Simulation summary

* V₂MoGe₂ [P4/mbm], +2% biaxial strain parallel to (110), zero out-of-plane strain: rVV10 electronic density of states near the Fermi level (within about 0.2 eV) 0.965 states/eV per atom